Simulation summary

According to TPSS, rock-salt SnTe (Fm-3m) has a volume of the conventional unit cell of 260.8 Å³ and a number of atoms in the cell of 8.